Computed values

compound, symmetry, functional, calculated minimum direct energy gap [eV]
La₂MoN₄, P2₁, r2SCAN+rVV10, 2.33